First-principles data

## LuNi3S4 (space group Pm-3n), nonmagnetic calculation
r²SCAN results
crystallographic density D_x: 6.25 g/cm³
cohesive energy: 4.69 eV/atom
electronic density of states at the Fermi level N(E_F): 0.504 per eV per atom

## AlB2V2 (space group Cmmm)
r²SCAN results
crystallographic density D_x: 4.88 g/cm³
decomposition energy ΔE_d (compound minus competing phases): 82 meV atom⁻¹
cohesive energy: 5.72 eV/atom
electronic density of states at the Fermi level N(E_F): 0.30 per eV per atom

## C3H6P2O3 (space group Pmn21)
r2SCAN+D4 results
crystallographic density D_x: 1.68 g/cm³
decomposition energy ΔE_d (compound minus competing phases): 326 meV atom⁻¹

## Cl2CsFMn (space group R3m)
r2SCAN+rVV10 results
crystallographic density D_x: 3.70 g/cm³
decomposition energy ΔE_d (compound minus competing phases): 44 meV atom⁻¹
cohesive energy: 3.87 eV/atom

## B3H11K2 (space group Cm)
PBE results
crystallographic density D_x: 1.04 g/cm³
decomposition energy ΔE_d (compound minus competing phases): 30 meV atom⁻¹
cohesive energy: 3.14 eV/atom

## F6LiNbV (space group P42nm)
r2SCAN+rVV10 results
crystallographic density D_x: 4.28 g/cm³
decomposition energy ΔE_d (compound minus competing phases): 99 meV atom⁻¹
cohesive energy: 5.14 eV/atom

## BO4Sb (space group I-4)
r²SCAN results
crystallographic density D_x: 4.13 g/cm³
decomposition energy ΔE_d (compound minus competing phases): 151 meV atom⁻¹
cohesive energy: 5.08 eV/atom

## Al2CoCu3Ti2 (space group Pn-3m)
PBE results
crystallographic density D_x: 6.18 g/cm³
cohesive energy: 4.49 eV/atom
electronic density of states at the Fermi level N(E_F): 0.46 per eV per atom

## CsCl-type thallium(I) chloride
r2SCAN+rVV10 results
crystallographic density D_x: 7.29 g/cm³
decomposition energy ΔE_d (compound minus competing phases): -217 meV atom⁻¹
cohesive energy: 3.05 eV/atom
measured: density = 7.018 g/cm³ (CsCl type, 298 K, X-ray density), cohesive energy = 508 kJ/mol, or 2.63 eV per atom (heats of formation)

## Mg2RuTb (space group P4mm)
r²SCAN results
crystallographic density D_x: 6.13 g/cm³
electronic density of states at the Fermi level N(E_F): 0.442 per eV per atom

## Ba2Mo5O6N3 (space group P-4m2)
r²SCAN results
crystallographic density D_x: 7.35 g/cm³
cohesive energy: 5.79 eV/atom
electronic density of states at the Fermi level N(E_F): 0.34 per eV per atom

## CuP2ScZn (space group P-3m1)
r²SCAN results
crystallographic density D_x: 4.79 g/cm³
cohesive energy: 4.04 eV/atom

## K4AuInSn3 (space group Cc)
PBE results
crystallographic density D_x: 4.07 g/cm³
decomposition energy ΔE_d (compound minus competing phases): -22 meV atom⁻¹
cohesive energy: 2.36 eV/atom

## YAl2C2 (space group P-3m1)
r²SCAN results
crystallographic density D_x: 4.34 g/cm³
decomposition energy ΔE_d (compound minus competing phases): 41 meV atom⁻¹
electronic density of states at the Fermi level N(E_F): 0.19 per eV per atom

## Fe3K2LiSe4 (space group Cm)
r²SCAN results
crystallographic density D_x: 4.25 g/cm³
cohesive energy: 3.61 eV/atom

## FeKP2Zn (space group Cccm)
r²SCAN results
crystallographic density D_x: 3.57 g/cm³
decomposition energy ΔE_d (compound minus competing phases): 41 meV atom⁻¹
cohesive energy: 3.25 eV/atom